HSE06 predicts that BaSc2O(BO3)2 [R32] has a calculated VBM–CBM gap of 5.71 eV.